Calculated properties

With r²SCAN, we obtain for FePt3Zn2 (P4/mmm) an energy above the hull (EAH) of 53 meV per atom, an E_coh per atom of 4.59 eV atom⁻¹, a density of states at the Fermi level of 0.43 per eV per atom, an unrenormalised electronic heat capacity coefficient of 6.12 mJ/(mol K²), a density of 15.05 g/cm³ and a formation energy E_f calculated with spin–orbit coupling (SOC) of -0.453 eV atom⁻¹.

With r²SCAN, we obtain for tetragonal Ni1 Y4 Zn3 (No. 123) an energy above the hull (EAH) of 15 meV per atom, an E_coh per atom of 3.56 eV atom⁻¹, a density of states at the Fermi level of 0.75 per eV per atom, an unrenormalised electronic heat capacity coefficient of 14.16 mJ/(mol K²) and a density of 5.84 g/cm³.

Calculations on rhombohedral Ga4 La1 Pt2 Rh1 (No. 166) with r²SCAN yield an energy above the hull (EAH) of 106 meV per atom, an E_coh per atom of 4.82 eV atom⁻¹, a density of states at the Fermi level of 0.32 per eV per atom, an unrenormalised electronic heat capacity coefficient of 6.08 mJ/(mol K²), a density of 10.63 g/cm³ and a formation energy E_f calculated with spin–orbit coupling (SOC) of -0.795 eV atom⁻¹.

With r²SCAN, we obtain for rhombohedral Ir1 Pd2 Rh1 (No. 160) an energy above the hull (EAH) of 76 meV per atom, an E_coh per atom of 5.13 eV atom⁻¹, a density of states at the Fermi level of 1.19 per eV per atom, an unrenormalised electronic heat capacity coefficient of 11.24 mJ/(mol K²), a density of 14.62 g/cm³ and a formation energy E_f calculated with spin–orbit coupling (SOC) of 0.053 eV atom⁻¹.

Calculations on monoclinic As1 Ba2 Bi2 In2 (No. 12) with r²SCAN+rVV10 yield an energy above the hull (EAH) of 75 meV per atom, an E_coh per atom of 3.30 eV atom⁻¹, a density of states at the Fermi level of 0.27 per eV per atom, an unrenormalised electronic heat capacity coefficient of 4.48 mJ/(mol K²), a density of 7.09 g/cm³ and a formation energy E_f calculated with spin–orbit coupling (SOC) of -0.742 eV atom⁻¹.

Calculations on rhombohedral Ga1 Hf2 V3 (No. 166) with r²SCAN yield an energy above the hull (EAH) of 40 meV per atom, an E_coh per atom of 5.12 eV atom⁻¹, a density of states at the Fermi level of 1.11 per eV per atom, an unrenormalised electronic heat capacity coefficient of 15.60 mJ/(mol K²), a density of 9.56 g/cm³ and a formation energy E_f calculated with spin–orbit coupling (SOC) of -0.196 eV atom⁻¹.

Calculations on cubic Ga1 Ti2 Zn1 (No. 225) with r²SCAN yield an energy above the hull (EAH) of 90 meV per atom, an E_coh per atom of 3.76 eV atom⁻¹, a density of states at the Fermi level of 0.60 per eV per atom, an unrenormalised electronic heat capacity coefficient of 5.64 mJ/(mol K²) and a density of 6.22 g/cm³.

Calculations on Ta2NiTe7 (C2/m) with r²SCAN+rVV10 yield an energy above the hull (EAH) of 20 meV per atom, an E_coh per atom of 4.25 eV atom⁻¹, a density of states at the Fermi level of 0.14 per eV per atom, an unrenormalised electronic heat capacity coefficient of 3.4 mJ/(mol K²), a density of 8.10 g/cm³ and a formation energy E_f calculated with spin–orbit coupling (SOC) of -0.332 eV atom⁻¹.

Calculations on monoclinic Ca2 Ga6 Rh1 (No. 12) with r²SCAN yield an energy above the hull (EAH) of 69 meV per atom, an E_coh per atom of 3.50 eV atom⁻¹, a density of states at the Fermi level of 0.24 per eV per atom, an unrenormalised electronic heat capacity coefficient of 5.13 mJ/(mol K²) and a density of 5.93 g/cm³.

With r²SCAN, we obtain for trigonal Na5 O12 Os3 (No. 157) an energy above the hull (EAH) of 16 meV per atom, an E_coh per atom of 4.65 eV atom⁻¹, a density of states at the Fermi level of 0.18 per eV per atom, an unrenormalised electronic heat capacity coefficient of 8.6 mJ/(mol K²), a density of 5.93 g/cm³ and a formation energy E_f calculated with spin–orbit coupling (SOC) of -1.465 eV atom⁻¹.

With r²SCAN+rVV10, we obtain for trigonal Hf1 In1 Te2 (No. 164) an energy above the hull (EAH) of 97 meV per atom, an E_coh per atom of 4.22 eV atom⁻¹, a density of states at the Fermi level of 0.36 per eV per atom, an unrenormalised electronic heat capacity coefficient of 3.44 mJ/(mol K²), a density of 7.75 g/cm³ and a formation energy E_f calculated with spin–orbit coupling (SOC) of -0.630 eV atom⁻¹.

Calculations on orthorhombic Cu2 La1 Mg4 (No. 65) with r²SCAN yield an energy above the hull (EAH) of 40 meV per atom, an E_coh per atom of 2.75 eV atom⁻¹, a density of states at the Fermi level of 0.58 per eV per atom, an unrenormalised electronic heat capacity coefficient of 9.52 mJ/(mol K²) and a density of 3.99 g/cm³.